First-principles data

With HISS, we obtain for VCoGa$_{2}$ (P4/mmm) a volume of the conventional unit cell (4 atoms) of 49.59 Å³.

Calculations on Mg$_{3}$ZnTe$_{4}$ (Pmm2) with WC yield a volume of the unit cell (8 atoms) of 256.5 Å³.

Calculations on C$_{11}$H$_{16}$Cl$_{3}$N$_{3}$OV (P2$_{1}$) with r2SCAN+rVV10 yield a cell volume V (Z = 2) of 737.1 Å³ and a volume per atom of 10.53 Å³.

With RPBE, we obtain for wurtzite InP (P63mc) a unit cell volume (Z = 2) of 108.9 Å³.

Calculations on SrCa2Al6C6 (P-31m) with r2SCAN yield a unit-cell volume (Z = 1) of 200.7 Å³ and a volume per atom of 13.38 Å³.

With SevenNet-0 (machine-learned potential), we obtain for Re$_{3}$Pt$_{12}$Cu (P4/mmm) a volume of the unit cell (Z = 1) of 242.9 Å³.

Calculations on Co$_{2}$NiAgAl$_{4}$ (Pmmm) with PET-OMat-S (machine-learned potential) yield a cell volume (Z = 1) of 103.4 Å³ and a volume per atom of 12.92 Å³.

Calculations on RaRuCl$_{6}$ (R$\bar{3}$m) with r2SCAN+rVV10 yield a volume of the unit cell (hexagonal axes) of 618.0 Å³ and a number of atoms in the cell of 24.

With EAM (force field), we obtain for CoFePt$_{2}$Ni$_{4}$ (Pmmm) a volume of the conventional unit cell (8 atoms) of 92.63 Å³.

Calculations on H-LaBO$_{3}$ (P2$_{1}$/m) with PET-MAD-S 1.6 (machine-learned potential) yield a cell volume V (Z = 2) of 128.0 Å³.

With PET-MAD-S 1.6 (machine-learned potential), we obtain for Ca4Zn3CdSi4 (Imm2) a cell volume (24 atoms) of 523.7 Å³.

With r2SCAN, we obtain for MoPt (P4/mmm) a cell volume V of 30.31 Å³ and a number of formula units Z of 1.

Calculations on Ba$_{3}$CaS$_{4}$ (P4/mmm) with PBEsol yield a volume of the unit cell of 237.8 Å³, a number of atoms in the cell of 8 and a volume per atom of 29.73 Å³.

With PBEsol, we obtain for Sc$_{8}$Sn$_{3}$GeN$_{2}$ (Amm2) a cell volume V of 542.2 Å³, a number of atoms in the cell of 28 and a volume per atom of 19.36 Å³.

With PBEsol, we obtain for osbornite (TiN) a cell volume (Z = 4) of 74.65 Å³ and a volume per atom of 9.332 Å³.

Calculations on Mg$_{2}$ZnO$_{3}$ (I4/mmm) with LDA yield a unit cell volume of 112.1 Å³, a number of formula units Z of 2 and a volume per atom of 9.342 Å³.

Calculations on VF$_{3}$ (R$\bar{3}$c) with HSE06 yield a unit-cell volume (hexagonal axes) of 323.5 Å³ and a number of atoms in the cell of 24.

Calculations on Mg$_{16}$ReSb$_{7}$N$_{24}$ (Pm) with r2SCANh yield a volume of the unit cell of 639.8 Å³ and a number of atoms in the cell of 48.

Calculations on BaPtHgGa$_{2}$ (I$\bar{4}$m2) with PBEsol yield a cell volume of 226.4 Å³ and a number of atoms in the cell of 10.

Calculations on TaPd$_{3}$Si$_{2}$ (P4/mmm) with HISS yield a volume of the conventional unit cell of 86.74 Å³ and a number of atoms in the cell of 6.

With r2SCAN, we obtain for KBrCl$_{4}$ (P$\bar{1}$) a unit cell volume (Z = 2) of 376.8 Å³.

With PBE, we obtain for NaOsCa$_{2}$O$_{6}$ (Fm$\bar{3}$m) a cell volume V of 520.3 Å³ and a number of atoms in the cell of 40.

Calculations on Zr$_{2}$FeAl$_{3}$ (R$\bar{3}$m) with HSE06 (remark: doubtful) yield a cell volume (hexagonal axes) of 311.0 Å³ and a number of formula units Z of 3.

Calculations on Co$_{2}$SSe (P$\bar{6}$m2) with PBE yield a unit cell volume of 54.21 Å³ and a number of formula units Z of 1.